{"formula": "TlH2I3", "sg": "C2/c", "xc": "r2SCAN+rVV10", "field gradient Vzz (Tl) [×10²¹ V/m²]": 8.52, "field gradient's asymmetry (Tl)": 0.65, "field gradient Vzz (H) [×10²¹ V/m²]": 0.75, "field gradient's asymmetry (H)": 0.03, "quadrupole coupling size (H) [MHz]": 0.052, "highest NQR line (H) [MHz]": 0.039}
{"formula": "TlLa2InO6", "sg": "P21/c", "xc": "r2SCAN", "field gradient Vzz (In) [×10²¹ V/m²]": -2.65, "field gradient's asymmetry (In)": 1, "quadrupole coupling size (In) [MHz]": 49.4, "highest NQR line (In) [MHz]": 7.53}
{"formula": "RbEuPSe4", "sg": "P21/m, monoclinic", "xc": "r2SCAN+rVV10", "field gradient Vzz (Rb) [×10²¹ V/m²]": 2.79, "field gradient's asymmetry (Rb)": 0.85, "quadrupole coupling size (Rb) [MHz]": 9.01, "highest NQR line (Rb) [MHz]": 5.02, "field gradient Vzz (Eu) [×10²¹ V/m²]": -7.33, "field gradient's asymmetry (Eu)": 0.58}
{"formula": "chalcopyrite TlCuSe2", "xc": "r2SCAN", "field gradient Vzz (Se) [×10²¹ V/m²]": -17.5, "field gradient's asymmetry (Se)": 0.48}
{"formula": "RaLaCuO2(BO3)", "sg": "P4bm, tetragonal", "xc": "r2SCAN+U", "field gradient Vzz (Ra) [×10²¹ V/m²]": 18.0, "field gradient's asymmetry (Ra)": 0.00, "field gradient Vzz (La) [×10²¹ V/m²]": 1.69, "field gradient's asymmetry (La)": 0.00, "quadrupole coupling size (La) [MHz]": 8.43, "highest NQR line (La) [MHz]": 1.81}
{"formula": "NaCa3Mg3FeSi8O24", "sg": "P2, monoclinic", "xc": "r2SCAN+U", "field gradient Vzz (Na) [×10²¹ V/m²]": 1.14, "field gradient's asymmetry (Na)": 0.41, "quadrupole coupling size (Na) [MHz]": 2.87, "highest NQR line (Na) [MHz]": 1.48, "field gradient Vzz (Fe) [×10²¹ V/m²]": -2.10, "field gradient's asymmetry (Fe)": 0.35}
{"formula": "Y2Pd2Si", "sg": "C2/c, monoclinic", "xc": "r2SCAN", "field gradient Vzz (Si) [×10²¹ V/m²]": -1.16, "field gradient's asymmetry (Si)": 0.97}
{"formula": "TlCu6O8I", "sg": "Fm-3m", "xc": "r2SCAN", "field gradient Vzz (O) [×10²¹ V/m²]": -7.77, "field gradient's asymmetry (O)": 0.00, "quadrupole coupling size (O) [MHz]": 4.81, "highest NQR line (O) [MHz]": 1.44}